Computed values

DFT-HSE06 run on orthorhombic Hg3Ag intermetallic (#25) finished: unit cell volume (4 atoms) = 88.54 Å³